Calculated properties

crystal	space group	theory	remark	result
CuIn2MnS4	Amm2	DFT-r2SCAN	-	cell volume V (Z = 2) 366.2 Å³
ordered Al0.75Ga0.25N	Cm	DFT-PBEsol	-	unit cell volume 171.0 Å³; number of atoms in the cell 16; volume per atom 10.69 Å³
HfNbSn	Fmm2	DFT-HSE06	-	volume of the conventional unit cell (Z = 4) 242.7 Å³
Ni3W	P63/mmc	DFT-PBEsol	-	volume of the unit cell (8 atoms) 92.33 Å³; volume per atom 11.54 Å³
Cd2MgO3	Cmc21	DFT-r2SCAN	-	unit cell volume 349.0 Å³; number of atoms in the cell 24; volume per atom 14.54 Å³
MgOS5V2	Cm	DFT-PBEsol	-	cell volume V (18 atoms) 342.7 Å³; volume per atom 19.04 Å³
Cl4Te	C2/c	DFT-HSE06	it relaxed far from the starting structure	unit cell volume 3146 Å³; number of formula units Z 16; volume per atom 39.33 Å³
ordered BaAl1.5Ga0.5Te4	P-42m	DFT-HSE06	-	cell volume 499.5 Å³; number of atoms in the cell 14
Cl6InTl	C2	BEEF-vdW	-	conventional cell volume (Z = 2) 481.3 Å³; volume per atom 30.08 Å³
BiPd2Te	P-6m2	r2SCAN+D3(BJ)-ATM+SOC	-	conventional cell volume (4 atoms) 87.81 Å³; volume per atom 21.95 Å³
BaCaMgSn2	I-4m2	DFT-r2SCAN	-	unit-cell volume (10 atoms) 330.0 Å³; volume per atom 33.00 Å³
ordered WS1.75Te0.25	P3m1	rVV10	-	unit cell volume (12 atoms) 233.6 Å³
Ni8Ta5	R-3m	r2SCAN+rVV10	-	volume of the conventional unit cell (hexagonal axes) 513.5 Å³; number of atoms in the cell 39; volume per atom 13.17 Å³
CuIn2S2Sb	I-4m2	PBE+D3(BJ)	-	volume of the conventional unit cell 305.2 Å³; number of atoms in the cell 12
In2O6PbZr	R3	DFT-PBEsol	-	volume of the unit cell (hexagonal axes) 412.3 Å³; number of formula units Z 3
LiMn4O8	R-3m	DFT-PBEsol	-	cell volume (hexagonal axes, Z = 3) 413.0 Å³
RhY3	Pnma	DFT-r2SCAN	-	unit cell volume (Z = 4) 436.2 Å³
Sn3N4	I-43d	SevenNet-0+D3(BJ) (machine-learned potential)	-	unit-cell volume 422.6 Å³; number of formula units Z 4
CrLi4O6Pd	C2	DFT-r2SCAN	-	cell volume 208.8 Å³; number of atoms in the cell 24
In5N6Sc	P31m	DFT-r2SCAN	-	unit cell volume 184.6 Å³; number of formula units Z 1
Ca3In4N2	I4/mmm	r2SCAN+rVV10	-	unit cell volume 376.9 Å³; number of atoms in the cell 18
normal spinel Al2MgO4	-	vdW-DF3-opt2	-	cell volume V 535.9 Å³; number of atoms in the cell 56; volume per atom 9.570 Å³
BeF4LiRb	P31c	DFT-r2SCAN	-	conventional cell volume (14 atoms) 200.8 Å³
BeSiSb2	Amm2	TM	-	volume of the unit cell (32 atoms) 767.3 Å³